Calculated properties

r²SCAN gives ordered ZrGe0.5Si0.5 (space group P21/m) a V/N of 18.2 Å³/atom.
r2SCAN+rVV10 predicts that Pnma MoO3(100) on P21/m HfS3(001) has a W_sep of 0.24 J m⁻², a shortest interatomic distance across the interface of 3.16 angstrom and a dipole potential step across the interface of 0.50 eV.
PET-MAD-S 1.6 (machine-learned potential) predicts that Cs2TeI4Cl2 (space group I4/mmm) has an enthalpy of formation of -1.25 eV/atom.
r²SCAN gives Sc3Au4Al2 (space group C2/m) a small-sphere absorption in water over the 400–700 nm range of 20 μm²/μm³ and a small-sphere absorption in water over the 700–1350 nm range of 6.2 μm²/μm³.
r2SCAN with HSE06 band edges predicts that the F(O) defect in strontium gallate (SrGa2O4) (space group P21) (site 2a at 0.09 0.48 0.73, in the growth that favours it most) (remark: further charges may be stable) has a defect formation energy ΔHD,q (q = +1, EF = EV) of -2.25 eV and a defect formation energy ΔHD,q (q = -1, EF = EV) of 6.33 eV.
r2SCAN+rVV10 gives K2CeSbSe4 (space group P2/m) an E_above_hull of 17 meV per atom, an E_coh of 3.88 eV/atom, a volumetric mass density of 4.54 g/cc and a formation energy E_f calculated with spin–orbit coupling (SOC) of -1.392 eV/atom.
r2SCAN+U gives a random alloy of LaTixGa1−xO3 (x = 0.25) (space group Pnma) a mean magnitude of ms(Ti) inside atomic spheres of 0.65 Bohr magnetons.
r²SCAN gives Y4CuAg2Zn (space group R-3m) a V/N of 22.8 Å³/atom.
r²SCAN predicts that InAl5As3P3 (space group P3m1) (-1% biaxial strain in the (0001) plane) has a strain-induced change in total energy of 2.501 meV per atom and a mean in-plane stress (negative in compression) of -1.804 GPa.
AM05 gives Ti5Mo4Ir (space group P4/mmm) (remark: doubtful: it includes the strain energy of another functional's geometry) an enthalpy of formation of -0.24 eV/atom.
r²SCAN gives Sc2FeZn6 (space group C2/m) a distance between the nearest iron and zinc atoms of 2.42 angstrom and a distance between the nearest scandium and zinc atoms of 2.86 angstrom.
r²SCAN predicts that Tb(IO3)3 (space group P21/c) has an enthalpy of formation of -1.07 eV/atom. Measurements on Tb(IO3)3 (phase not stated) find a formation enthalpy of -1364 kJ/mol (298.15 K).
r²SCAN predicts that PtPd2Au (space group P4/mmm) (+2% biaxial strain in the (001) plane) has a strain along the (001) plane normal of -3.100 %.
r2SCAN+rVV10 with HSE06 band edges predicts that interstitial H in Ba4SeS3 (space group Cmmm) (in the growth that favours it most) has a formation energy with the Fermi level at midgap of 1.22 eV.
r2SCAN+rVV10 predicts that the B(Si) defect (site 4 of 6) in Sn2Ge2Si3 (space group Cm) (1 in 18) (remark: doubtful: it includes the strain energy of another functional's geometry) has a substitution energy E_sub of 1.21 eV.
r²SCAN gives Rh2PdZn9 (space group P4/mmm) an average Bader volume of Rh of 17.4 Å³, an average Bader volume of Pd of 17.5 Å³ and an average Bader volume of Zn of 12.3 Å³.